With HSE06+BSE, we obtain for BaSnF₆ (Fm3̄m) a binding energy of the lowest direct exciton of 3.324 eV, an energy of the lowest bright exciton of 5.616 eV and a refractive index at 589 nm with excitons of 1.423.
Calculations on SrCu2Al (P63/mmc) with PET-OMat-S (machine-learned potential) yield an elastic constant C44 of 10.65 GPa, a Poisson's ratio (Hill average) of 0.304, a longitudinal speed of sound in a polycrystal of 4.239 km/s, a transverse speed of sound in a polycrystal of 2.249 km/s and an elastic Debye temperature of 269.2 K.
Calculations on Ni2P (I4/mcm) with PBEsol+DMFT yield a largest lasting moment of a d shell in the paramagnet of 0.067 μB, a largest instantaneous moment of a d shell of 0.981 μB and a mass enhancement of the quasiparticles of 1.268.
Calculations on CuSnF₅ (C2/c) with r²SCAN yield a gap slope with pressure of 0.4 meV/GPa, a calculated gap slope with log volume of -0.01 eV, a calculated least direct gap slope with log volume of -0.08 eV and a hydrostatic bulk modulus of 23.7 GPa.
Calculations on Al₂BiSb (Pna2₁) with r²SCAN+rVV10 yield a magnetic moment of 0.00 μB per atom.
Calculations on Va_In in AgCuIn₂S₄ (I4̄2m) (in the growth that favours it most) with r²SCAN with HSE06 band edges yield a formation energy with Fermi level at valence band top (charge +3) of 2.74 eV, a formation energy with Fermi level at valence band top (charge +2) of 2.63 eV, a formation energy with Fermi level at valence band top (charge +1) of 2.73 eV, a formation energy with Fermi level at valence band top (charge 0) of 3.03 eV, a formation energy with Fermi level at valence band top (charge -1) of 3.05 eV and a formation energy with Fermi level at valence band top (charge -3) of 4.87 eV.
With r²SCAN+rVV10, we obtain for K₂Ac₂US₆ (C2/m) a mean Bader charge (K) of 0.82 e, a mean Bader charge (Ac) of 2.06 e, a mean Bader charge (U) of 2.15 e and a mean Bader charge (S) of -1.32 e.
Calculations on La3NiAlS7 (P63) with r²SCAN (remark: without LO-TO splitting) yield a highest zone-center phonon of 478 cm⁻¹.
Calculations on WO₃ (P4̄2₁m) (-0.75% biaxial strain in the (001) plane) with HSE yield a lowest optical phonon at the zone centre (negative if imaginary) of -50.62 cm⁻¹.
With r²SCAN, we obtain for Co₅Si₃ (I4/mcm) a largest atomic moment of 1.09 μB, a magnetisation of 0.64 T, a size of the spin polarisation at Fermi level of 56 % and a lead of parallel spins over the best other order of 31 meV per magnetic atom.
Calculations on Ca₂WO₅ (C2) with r²SCAN yield a mean on site force constant (Ca) of 146 N/m, a mean on site force constant (W) of 764 N/m and a mean on site force constant (O) of 230 N/m.
Calculations on KCrP2O7 (P21/c) with r²SCAN+U yield a quadrupole coupling size (Cr) of 1.66 MHz and a highest NQR line (Cr) of 0.910 MHz.